First-principles data

## Mg3FeInN4 (#20)
r2SCAN meta-GGA results
net magnetisation per formula unit: 0.00 Bohr magnetons

## LuAgOSe (#31)
r2SCAN+rVV10 results
net magnetisation per formula unit: 0.00 Bohr magnetons

## L12 TiPd3
r2SCAN meta-GGA results
net magnetisation per formula unit: 0.00 Bohr magnetons

## Bi2CoSnO6 (R3)
r2SCAN+U+rVV10 results
net magnetisation per formula unit: 0.00 Bohr magnetons

## AgCu3V2F12 (Cmmm)
PBE+U results
remark: another spin order may be lower
net magnetisation per formula unit: 2.00 Bohr magnetons

## ScMnPd2 (#225)
r2SCAN meta-GGA results
net magnetisation per formula unit: 4.53 Bohr magnetons

## CsTh2As2P (#164)
r2SCAN+rVV10 results
net magnetisation per formula unit: 0.00 Bohr magnetons

## Ti2VIr (#225)
SOGGA11 results
net magnetisation per formula unit: 0.22 Bohr magnetons

## Mn3Pd (#123)
r2SCAN meta-GGA results
remark: the magnetic order is undecided
net magnetisation per formula unit: 1.50 Bohr magnetons

## LaCoAl2 (#63)
DFT (PBEsol) results
net magnetisation per formula unit: 0.00 Bohr magnetons

## GdAgSe2 (R-3m)
r2SCAN meta-GGA results
net magnetisation per formula unit: 0.00 Bohr magnetons

## SbAsBr5F3 (#1)
r2SCAN+rVV10 results
net magnetisation per formula unit: 0.00 Bohr magnetons

## LiVNbO4 (#95)
PBE+U results
net magnetisation per formula unit: 0.00 Bohr magnetons

## EuAg5 (#191)
r2SCAN meta-GGA results
net magnetisation per formula unit: 7.30 Bohr magnetons

## TiAg2Au (#139)
WC results
remark: another spin order may be lower
net magnetisation per formula unit: 0.65 Bohr magnetons

## Gd2InO2 (#139)
MVS results
remark: another spin order may be lower
net magnetisation per formula unit: 13.31 Bohr magnetons